Simulation summary

Formula	Symmetry	Functional	Result
PtAuBi2	P-3m1	rMS-RPBEl	cell volume 96.83 Å³; number of formula units Z 1; volume per atom 24.21 Å³
MgSn2	I4_1/amd	r²SCAN	volume of the conventional unit cell 595.9 Å³; number of atoms in the cell 24; volume per atom 24.83 Å³
NbP2	P6/mmm	SCAN	volume of the unit cell 44.09 Å³; number of formula units Z 1
MoNiGe4	R-3m	WC	cell volume (hexagonal axes) 298.5 Å³; number of atoms in the cell 18; volume per atom 16.58 Å³
BaAgBi	P6_3/mmc	PET-MAD-S 1.6 (machine-learned potential)	conventional cell volume 200.2 Å³; number of formula units Z 2
Sr2Au	P-3m1	PBEsol	unit cell volume (Z = 1) 121.4 Å³; volume per atom 40.46 Å³
TaCuAl	P-62m	r²SCAN	cell volume V 132.7 Å³; number of atoms in the cell 9
MgTiAu2	Fm-3m	r²SCAN	unit cell volume 273.9 Å³; number of atoms in the cell 16
SrPdF6	Fm-3m	mBEEF	unit cell volume 639.9 Å³; number of formula units Z 4
Hf2SnS4Se2	Cm	r²SCAN+rVV10+SOC	unit cell volume (Z = 2) 428.0 Å³
Y2Pd3Ga5	Cmc2_1	r²SCAN	cell volume (Z = 4) 717.6 Å³
Ra3SiO5	I4/mcm	r²SCAN	cell volume V (36 atoms) 651.6 Å³